Computed values

ZrHfSr2O6 in No. 14
functional: DFT-PBE
cell volume V: 280.4 Å³
number of formula units Z: 2

Al4TaSc in No. 216
functional: PET-MAD-S 1.6 (machine-learned potential)
conventional cell volume (Z = 4): 393.7 Å³

Al2Pd3 in No. 139
functional: PET-OMAD-S (machine-learned potential)
unit cell volume (Z = 2): 141.1 Å³

VTi2Si3 in No. 38
functional: DFT-PBEsol
unit cell volume (12 atoms): 164.5 Å³

ZrHf2Na2S6 in No. 12
functional: DFT (r2SCAN)
cell volume: 468.2 Å³
number of formula units Z: 2

Ti2LaKO6 in No. 38
functional: DFT (r2SCAN)
volume of the unit cell: 238.8 Å³
number of formula units Z: 2
volume per atom: 11.94 Å³

NaSbSe2 in R3m
functional: DFT-PBEsol
conventional cell volume (hexagonal axes): 307.6 Å³
number of formula units Z: 3
volume per atom: 25.64 Å³

InAgGeS4 in No. 82
functional: DFT-PBEsol
cell volume (14 atoms): 333.4 Å³
volume per atom: 23.81 Å³

Bi2CdBaNa2 in No. 26
functional: r2SCAN+rVV10
cell volume V (12 atoms): 389.3 Å³

Ga5CuSc3 in No. 189
functional: DFT (r2SCAN)
conventional cell volume (9 atoms): 152.9 Å³
volume per atom: 16.98 Å³

Pb4Sn11MoTe16 in I4/mmm
functional: r2SCAN+rVV10
unit cell volume: 2049 Å³
number of atoms in the cell: 64
volume per atom: 32.02 Å³

Mg2CaAs2 in No. 164
functional: r2SCAN+rVV10
volume of the unit cell (5 atoms): 114.9 Å³

Rh3LaSi2 in No. 191
functional: DFT (LDA)
volume of the unit cell (6 atoms): 96.42 Å³
volume per atom: 16.07 Å³

YbLaSe3 in No. 63
functional: SOGGA
volume of the unit cell (20 atoms): 510.8 Å³
volume per atom: 25.54 Å³

SnZr3 in No. 194
functional: DFT-PBEsol
cell volume V (Z = 2): 172.3 Å³
volume per atom: 21.54 Å³

BiZrY in No. 139
functional: r2SCAN+rVV10
volume of the unit cell (Z = 4): 315.1 Å³

PtFe in R-3m
functional: DFT-PBE
unit cell volume (hexagonal axes): 84.54 Å³
number of atoms in the cell: 6

Ru3NbO8 in No. 65
functional: revPBE
volume of the conventional unit cell: 269.0 Å³
number of formula units Z: 2
volume per atom: 11.21 Å³

ordered AgIn0.5Ga0.5O2 in No. 164
functional: hybrid DFT (HSE06)
conventional cell volume: 107.2 Å³
number of atoms in the cell: 8

NbVCa2O6 in No. 123
functional: CHGNet 0.3.0 (machine-learned potential)
unit-cell volume (Z = 1): 127.0 Å³

Ba2PN3 in Cmcm
functional: DFT-PBE
unit cell volume: 420.5 Å³
number of formula units Z: 4

Pt3Zr2Y in No. 123
functional: DFT-PBEsol
unit cell volume (6 atoms): 115.1 Å³
volume per atom: 19.19 Å³

L10 CuAu in No. 123
functional: PBEsol+D3(BJ)
volume of the conventional unit cell: 27.37 Å³
number of atoms in the cell: 2

Pb3TlSe3I in No. 221
functional: r2SCAN+rVV10
conventional cell volume (Z = 1): 248.9 Å³